First-principles data

Crystal, Symmetry, System, Functional, Remark, E_surf [J m-2]
Hf4GeSi, I422, "(100) surface, 6.5 Å film", PBEsol, -, 2.7
(120) SrB2S4 surface, No. 14, -, r2SCAN, -, 0.3
löllingite (FeAs2), -, "(110) slab, no spin", r2SCAN, -, 1.7
(11-20) Ni2CuAl5 surface, No. 160, 6.9 Å film, HSE03, doubtful: it includes the strain energy of another functional's geometry, 1.3
(310) SrCaGa4O8 surface, No. 44, -, r2SCAN, -, 1.2
(10-12) PtZn2Ga surface, No. 194, PtZn termination above Zn2Ga2, r2SCAN, -, 1.1
(100) tau-Co20Al3B6 surface, -, -, r2SCAN, -, 2.6
(101) Y12Bi3AsO28 surface, No. 12, -, r2SCAN, -, 1.0
(010) Pd3B surface, No. 62, -, r2SCAN, -, 1.6
(11-20) ZnAlAsTe surface, No. 160, -, r²SCAN+rVV10, -, 0.6
Nd3NSe3, Pnma, (100) surface, r²SCAN+D4, -, 0.5
SrCo2In9, P6/mmm, "(11-21) surface, no spin", PBEsol, -, 0.8
BeAl2SiAs4, I-42m, (110) surface, r2SCAN, -, 0.9
TiSnF6, P1, (10-1) surface, r2SCAN, -, 0.2
(012) y-Y2Si2O7 surface, -, -, r2SCAN, -, 1.2
(111) antifluorite Mg2Si surface, -, -, r2SCAN, -, 0.7